First-principles data

1. NbFe4Ir (F-43m): r2SCAN with spin–orbit coupling orbital magnetic moment of niobium with spins along the a axis -0.054 μB, orbital magnetic moment of iron with spins along the a axis 0.092 μB, orbital magnetic moment of iridium with spins along the a axis 0.139 μB
2. AuSbV6 (Pm-3): r2SCAN with spin–orbit coupling orbital moment μL of V with magnetisation parallel to [111] -0.014 μB, orbital moment μL of V with magnetisation parallel to [2 −1 −1] -0.018 μB
3. Ir3Mn (Pmmm): r2SCAN with spin–orbit coupling orbital magnetic moment of manganese with spins along the a axis 0.081 μB, orbital moment μL of Mn for spins parallel to the c axis 0.071 μB
4. VCoRuSn (F-43m): r2SCAN with spin–orbit coupling orbital magnetic moment of vanadium with spins along the a axis -0.008 μB, orbital magnetic moment of cobalt with spins along the a axis 0.043 μB, orbital magnetic moment of ruthenium with spins along the a axis -0.014 μB
5. Co8NiY3 (R-3m): r2SCAN with spin–orbit coupling orbital moment μL of Ni for spins parallel to the c axis 0.041 μB, orbital magnetic moment of nickel with spins along the a axis 0.034 μB
6. CoPtV2 (P4/mmm): r2SCAN with spin–orbit coupling orbital magnetic moment of cobalt with spins along the a axis 0.040 μB
7. Ta2Co3Au2 (R-3m): r2SCAN with spin–orbit coupling orbital moment μL of Ta for spins parallel to the c axis -0.011 μB, orbital magnetic moment of tantalum with spins along the a axis -0.005 μB, orbital magnetic moment of gold with spins along the a axis 0.009 μB
8. Tl2MnF6 (Fm-3m): r2SCAN with spin–orbit coupling orbital moment μL of Mn for spins parallel to the c axis -0.017 μB, orbital magnetic moment of manganese with spins along the a axis -0.017 μB
9. MnWF6 (R-3): r2SCAN with spin–orbit coupling orbital magnetic moment of manganese with spins along the a axis 0.003 μB, orbital magnetic moment of tungsten with spins along the a axis -0.409 μB
10. Rb2CoAuO4 (Amm2): r2SCAN with spin–orbit coupling orbital magnetic moment of cobalt with spins along the a axis 0.077 μB, orbital moment μL of Co for spins parallel to the c axis 0.082 μB
11. Co2FeGa2Ir2Ti (P-4m2): r2SCAN with spin–orbit coupling orbital moment μL of Ti for spins parallel to the c axis -0.006 μB, orbital moment μL of Ir for spins parallel to the c axis 0.009 μB
12. AgAlCr4Se8 (F-43m): r2SCAN with spin–orbit coupling orbital magnetic moment of silver with spins along the a axis 0.004 μB, orbital magnetic moment of chromium with spins along the a axis -0.004 μB
13. As2CoZr (P4/nmm): r2SCAN with spin–orbit coupling orbital moment μL of Co for spins parallel to the c axis 0.040 μB
14. CuGeMnS4 (Imma): r2SCAN with spin–orbit coupling orbital moment μL of Cu for spins parallel to the c axis 0.009 μB, orbital magnetic moment of copper with spins along the a axis 0.007 μB
15. CoMnPtZn (F-43m): r2SCAN with spin–orbit coupling orbital moment μL of Co with magnetisation parallel to [1 −1 1] 0.038 μB, orbital moment μL of Pt with magnetisation parallel to [110] 0.013 μB
16. Pd (Fm-3m): r2SCAN with spin–orbit coupling orbital magnetic moment of palladium with spins along the a axis 0.059 μB